When Zr<sub>4</sub>RhGe (I422) is calculated with r²SCAN, the ΔE<sub>f</sub> is -0.7 eV/atom.
We ran r²SCAN + spin-orbit coupling on hole-type charge carriers in strontium hafnate (Pnma) and found that its peak thermoelectric power factor per relaxation time at 300 K is 28 ×10¹⁰ W/(m K² s), its peak thermoelectric power factor per relaxation time at 600 K is 46 ×10¹⁰ W/(m K² s) and its peak thermoelectric power factor per relaxation time at 900 K is 52 ×10¹⁰ W/(m K² s).
We ran r²SCAN on YbNi<sub>5</sub>Si<sub>3</sub> (Pnma) and found that its n(Yb 5d) per atom summed over filled states is 2.4, its band center ε_5d − E<sub>F</sub> of occupied Yb states is -4.08 eV, its n(Yb 4f) per atom summed over filled states is 13.6, its band center ε_4f − E<sub>F</sub> of occupied Yb states is -0.73 eV, its n(Ni 3d) per atom summed over filled states is 8.9 and its band center ε_3d − E<sub>F</sub> of occupied Ni states is -2.38 eV.
When LaMgAl (Imma) is calculated with r²SCAN, the bare Drude plasma energy is 3.78 eV, the minimum principal-axis bare plasma energy ħω_p,min is 2.98 eV, the energy of the lowest-lying plasmon is 11.90 eV, the Q<sub>LSP</sub> (−ε′/ε″) at 633 nm is 0.41, the absorptance averaged over the solar spectrum in the opaque limit is 35 % and the visible transmittance T<sub>vis</sub> at a film thickness of 10 nm is 20 %.
We ran LDA on Y<sub>2</sub>AgF<sub>8</sub> (C2/m) and found that its volume per atom is 14 Å3/atom.
When MnFeI<sub>4</sub> (P-42c) is calculated with r²SCAN+U+rVV10, the n(Mn 3d) per atom summed over filled states is 5.2, the occupied Mn 3d band center relative to the valence band maximum is -3.90 eV, the n(Fe 3d) per atom summed over filled states is 6.3, the occupied Fe 3d band center relative to the valence band maximum is -4.19 eV, the n(I 5p) per atom summed over filled states is 5.5 and the occupied I 5p band center relative to the valence band maximum is -1.88 eV.
We ran r²SCAN on PdPt<sub>3</sub>In (Pnma) and found that its width of the hyperbolic region is 0.00 eV and its mean imaginary part of the interband dielectric function from 800 to 2500 nm is 59.
When CsRbPb2I6 (Pmn21) is calculated with r²SCAN, the ΔE<sub>f</sub> is -1.3 eV/atom.
When LaYCN<sub>2</sub>O<sub>2</sub> (P3m1) (pressure: 5 GPa) is calculated with HISS+SOC, the calculated direct gap E<sub>g</sub>,dir is 5.720 eV.
When KInS (P2<sub>1</sub>/m) (under biaxial strain of +3% in the (001) plane, other dimensions fixed) is calculated with GGA-PBEsol, the lowest q = 0 optical phonon frequency ν<sub>opt</sub> (minus sign if imaginary) is 47.71 cm^-1, the mean electronic dielectric constant ε<sub>∞</sub> is 6.809 and the long-wavelength refractive index n<sub>∞</sub> averaged over polarisation directions is 2.610.
When Cs<sub>2</sub>AgI (P4/mmm) is calculated with evGW0@r²SCAN, the calculated energy gap is 2.4 eV.
We ran r²SCAN on YNb<sub>2</sub>O<sub>6</sub> (Pnma) and found that its shear modulus G is 80 GPa and its Young's modulus is 209 GPa.
When EuCuO<sub>2</sub> (R-3m) is calculated with r²SCAN+U, the μ_Eu is 6.02 μB, the μ_Cu is -0.05 μB and the μ_O is -0.08 μB.
We ran r²SCAN on an a-Si<sub>0.6</sub>Sn<sub>0.4</sub>O<sub>2</sub>/GaN gate stack (remark: a learned potential made the glass) and found that its insulator mass density ρ is 3.42 g/cm3 and its gate dielectric optical permittivity ε<sub>opt</sub> is 2.55.
When Sc<sub>4</sub>V<sub>2</sub>O<sub>9</sub> (P-3c1) is calculated with r²SCAN+U shifted to the HSE06 gap, the photon energy at which the direct absorption coefficient reaches 1 μm⁻¹ is 3.04 eV, the calculated optical absorption onset relative to E<sub>g</sub> is 0.09 eV, the photon energy at which the direct absorption coefficient reaches 10 μm⁻¹ is 4.46 eV, the direct contribution to the absorption coefficient at 589 nm is 0.00 per μm and the ideal solar cell efficiency η (thickness L = 0.5 μm, direct absorption) is 2.3 %.
When a N<sub>O</sub> center in BaNb<sub>2</sub>O<sub>4</sub> (Pbcm) (8e (0.01, 0.15, 0.5), under optimal growth conditions for forming this defect) is calculated with r²SCAN with HSE06 band edges, the ΔH<sub>f</sub> (E<sub>F</sub> = E<sub>VBM</sub> + E<sub>g</sub>/2) is 0.62 eV.
We ran r²SCAN on Y2Ni3Al (P63/mmc) and found that its density of states at the Fermi level is 0.72 per eV per atom.
When Cs<sub>3</sub>CoFe<sub>3</sub>O<sub>8</sub> (P1) is calculated with r²SCAN+U, the density is 4.35 g/cm3 and the energy above the lowest-energy combination of other phases is 20 meV atom⁻¹.
When Ca<sub>2</sub>MnWN<sub>4</sub> (Pmn2<sub>1</sub>) is calculated with r²SCAN, the B/G ratio is 5.03, the longitudinal speed of sound is 5.01 km s⁻¹, the transverse wave speed c<sub>T</sub> is 1.99 km s⁻¹, the average sound velocity is 2.25 km s⁻¹, the T<sub>D</sub> is 270 K and the amorphous limit of the lattice thermal conductivity is 0.81 W m-1 K-1.
We ran r²SCAN on YPt3Sn (I4mm) and found that its mean imaginary part of the interband dielectric function from 800 to 2500 nm is 32.
We ran r²SCAN on Ti3Rh2Pt (Cmmm) and found that its Ti 3d contribution to N(E<sub>F</sub>) in states per eV per Ti atom is 1.18, its Rh 4d contribution to N(E<sub>F</sub>) in states per eV per Rh atom is 0.33 and its Pt 5d contribution to N(E<sub>F</sub>) in states per eV per Pt atom is 0.23.
When Y<sub>2</sub>Pt<sub>3</sub>AuSi<sub>4</sub> (P-4m2) is calculated with r²SCAN, the average Y Bader charge is 1.80 e, the average Pt Bader charge is -2.03 e, the average Au Bader charge is -1.03 e and the average Si Bader charge is 0.88 e.
When Nb3V5O20 (P1) is calculated with r²SCAN+U, the total (electronic + ionic) dielectric constant is 44.
When CaPd4Si12 (Im-3) is calculated with r²SCAN, the Im ε<sub>inter</sub> at ħω = 0.5 eV is 140, the Im ε<sub>inter</sub> at ħω = 0.75 eV is 68, the Im ε<sub>inter</sub> at ħω = 1 eV is 46, the Im ε<sub>inter</sub> at ħω = 1.25 eV is 34, the Im ε<sub>inter</sub> at ħω = 1.5 eV is 20 and the Im ε<sub>inter</sub> at ħω = 2 eV is 21.